First-principles data

GFN1-xTB (tight binding) gives Al₄InAs₄Sb [No. 160] (+1% biaxial strain in the (0001) plane) a volume of 23.4 Å³ per atom.
r2SCAN predicts that Pd₈NbTi₂ [No. 12] has a volume of 15.2 Å³ per atom.